L10 NiPt (space group P4/mmm), (101) surface, slab: large by r2SCAN meta-GGA -> meta-GGA (r2SCAN) adsorption energy for *O 0.63 eV